Computed values

r2SCAN meta-GGA predicts that BaCaMg in Imma has a stiffness matrix element C44 of 9.7 GPa, a stiffness matrix element C55 of 9.6 GPa and a stiffness matrix element C66 of 6.7 GPa. an estimate of Ce³⁺'s light (r2SCAN+U ΔSCF and a learned potential's force constants, scaled to measurement) predicts that Al2CaO4-II has an estimated photon energy of 5d → 4f emission from trivalent cerium of 3.22 eV. r2SCAN+U predicts that Li2V6O13 in C2/m has a bandwidth of hyperbolic dispersion of 0.22 eV and an average interband dielectric loss factor ε″ over the 800–2500 nm band of 3.3. HSE06 with spin–orbit coupling predicts that electron transport in monoclinic SbO2F in Cc has a 300 K Seebeck coefficient when doped to 1e+18 carriers per cubic centimeter of -394 μV/K, a 300 K Seebeck coefficient when doped to 1e+19 carriers per cubic centimeter of -204 μV/K and a 300 K Seebeck coefficient when doped to 1e+20 carriers per cubic centimeter of -65 μV/K. DFT-LDA predicts that C4OS5 in Pc (at 2 GPa) has a hole effective mass m_h* harmonically averaged over directions of 1.585 m_e. r2SCAN+rVV10 predicts that ScSiTe3 in P-31m (at 300 K) has a median mean free path of heat carriers of 65 nm, a thermal-conductivity-weighted median phonon group velocity of 1.9 km/s and a τ_median of heat-conducting phonons of 29 ps. r2SCAN+U+rVV10 shifted to the HSE06 gap predicts that triclinic C9H10CoO9 in P-1 has a direct absorption onset at α = 1 μm⁻¹ of 4.16 eV, a theoretical optical absorption onset relative to E_g of 0.48 eV, a direct absorption onset at α = 10 μm⁻¹ of 4.68 eV, an α_direct at λ = 589 nm of 0.00 per μm and a maximum theoretical PV efficiency for a 0.5-micrometer-thick absorber (direct absorption only) of 0.1 %. r2SCAN+rVV10 predicts that AgBiIn4Se8 in R3m has a volume of 27.1 Å³ per atom. SevenNet-l3i5 (machine-learned potential) predicts that CaNi3B in P4mm (on the lattice of CaPt3B) (remark: doubtful: a control may not isolate what it is meant to, or may not be quite as described) has a softest optical mode frequency at q = 0 (negative if unstable) of 49.24 1/cm. r2SCAN with spin–orbit coupling gives triclinic C14H28N2O12Zn in P-1 a hole-band spin splitting of 0.00 meV, a linear-in-k valence-band spin-splitting parameter of 0.00 eV Å, a conduction band spin-splitting energy of 0.00 meV and a coefficient α of the linear-in-k spin splitting in the conduction band of 0.00 eV Å. r2SCAN meta-GGA gives monoclinic Li2MgSiSe2S2 in C2 a polycrystalline longitudinal sound velocity of 4.964 km/s, a speed of sound (shear waves, polycrystal) of 2.632 km/s and a Debye temperature from elastic wave velocities of 313.7 K. r2SCAN meta-GGA predicts that trigonal Hf4CAs2N in P-3m1 has a Hf–N nearest-neighbor distance of 2.31 Å, a Hf–C nearest-neighbor distance of 2.33 Å and a Hf–As nearest-neighbor distance of 2.69 Å. r2SCAN+rVV10 with HSE06 band edges predicts that a native sulfur interstitial in trigonal Mg2Al2S5 (magnesium aluminum sulfide) in P-3m1 (under the most favorable growth conditions for the defect) (remark: further charges may be stable) has a defect formation energy at the valence band maximum (q = 0) of 1.91 eV, a defect formation energy at the valence band maximum (q = -1) of 4.25 eV and a defect formation energy at the valence band maximum (q = -2) of 5.30 eV. r2SCAN meta-GGA gives orthorhombic Rb2GeClIBr2 in Immm (remark: doubtful: the cell and its end members may not have kept one structure) an E_mix (ref. Rb2GeClBr3 and Rb2GeClI3, both Immm) of 30.18 meV atom⁻¹. r2SCAN+rVV10 predicts that β-Hg2MoO4 in P21/c has a ⟨V_Bader⟩(Hg) of 23.9 Å3, a ⟨V_Bader⟩(Mo) of 10.9 Å3 and a ⟨V_Bader⟩(O) of 15.7 Å3. r2SCAN with HSE06 band edges predicts that nitrogen replacing oxygen in orthorhombic ordered Cd0.25Zn0.75O in Pmn21 (at (0, 0.16, 0.58) on Wyckoff site 2a, growth optimized to form this defect) has a defect formation energy at the valence band maximum (q = +1) of 3.11 eV, a defect formation energy at the valence band maximum (q = 0) of 3.01 eV and a defect formation energy at the valence band maximum (q = -1) of 4.46 eV. r2SCAN+U gives orthorhombic AgMnO2 (silver manganese oxide) in Cmcm an effective mass of electrons of 0.95 m_e. r2SCAN meta-GGA gives tetragonal BaPtPb3 intermetallic in I4mm an electric field gradient V_zz at Ba of 1.72 ×10²¹ V/m², a barium electric field gradient (EFG) asymmetry parameter of 0.00, an absolute value of the nuclear quadrupole coupling constant of barium of 9.81 MHz and a highest NQR transition frequency for Ba of 4.90 MHz. r2SCAN+rVV10 predicts that triclinic C11H9ClN2O2 in P-1 has an E above hull of 276 meV atom⁻¹, an energy of cohesion of 5.08 eV atom⁻¹ and a density ρ of 1.55 g/cm^3. evGW0@r2SCAN gives monoclinic C5H5BO4 in P21/c a theoretical min. direct gap of 5.646 eV. r2SCAN+U gives cubic Fe2O3 (iron oxide) in Ia-3 a ⟨V_Bader⟩(Fe) of 7.9 Å3 and a ⟨V_Bader⟩(O) of 12.2 Å3. B3PW91 gives trigonal AlLaGeN2O2 in P3m1 a theoretical min. direct gap of 2.742 eV. r2SCAN meta-GGA predicts that alpha-W2GdKO8 has a W 5d electron count per atom (filled states) of 3.1, a centre of gravity of the occupied W 5d states with respect to the top of the valence band of -3.98 eV, an O 2p electron count per atom (filled states) of 4.8 and a centre of gravity of the occupied O 2p states with respect to the top of the valence band of -2.23 eV. r2SCAN meta-GGA gives a (100) slab of orthorhombic SrLu2O4 (strontium lutetium oxide) in Pnma (terminated by half a plane of Sr over O, from the bulk band edges) a surface IP of 3.33 eV. r2SCAN with spin–orbit coupling gives holes in C4H14F5N2Sc in Ibam (remark: The holes are so heavy that they may hop rather than move in bands, which the calculation assumes) a peak thermoelectric power factor per relaxation time at room temperature of 12 ×10¹⁰ W/(m K² s), a peak thermoelectric power factor per relaxation time at 600 K of 13 ×10¹⁰ W/(m K² s) and a peak thermoelectric power factor per relaxation time at 900 K of 13 ×10¹⁰ W/(m K² s). r2SCAN meta-GGA predicts that orthorhombic Au4MgIn7 intermetallic in Immm (pair in the close arrangement) has a d_min(Mg–Mg) of 3.325 Å. HSE06 hybrid DFT predicts that a pair made of tungsten replacing molybdenum and nitrogen replacing sulfur in 2H-MoS2 in P63/mmc has a magnetic moment (q = 0) of 1 μ_B and a magnetic moment (q = -1) of 0 μ_B. r2SCAN meta-GGA predicts that CaLa7Y4 in P-1 has a ⟨V_Bader⟩(Ca) of 19.6 Å3, a ⟨V_Bader⟩(La) of 40.7 Å3 and a ⟨V_Bader⟩(Y) of 35.5 Å3. r2SCAN with spin–orbit coupling predicts that electrons in K2NiF4-type Ca2SiO4 in I4/mmm has a peak thermoelectric power factor per relaxation time at room temperature of 3.3 ×10¹⁰ W/(m K² s), a peak thermoelectric power factor per relaxation time at 600 K of 9.1 ×10¹⁰ W/(m K² s) and a peak thermoelectric power factor per relaxation time at 900 K of 16 ×10¹⁰ W/(m K² s). r2SCAN meta-GGA predicts that tetragonal TlPO3 in P-421c has an E above hull of 0.0 meV atom⁻¹, an energy of cohesion of 4.78 eV atom⁻¹, a density ρ of 5.83 g/cm^3 and a formation energy per atom including spin-orbit coupling of -1.948 eV atom⁻¹. DFT (PBEsol) gives monoclinic SnSr3Ge5P6 in Cm a volume of 22.2 Å³ per atom. r2SCAN meta-GGA gives orthorhombic ZnAl3 intermetallic in Cmmm an electronic density of states at the Fermi level N(E_F) of 0.32 per eV per atom.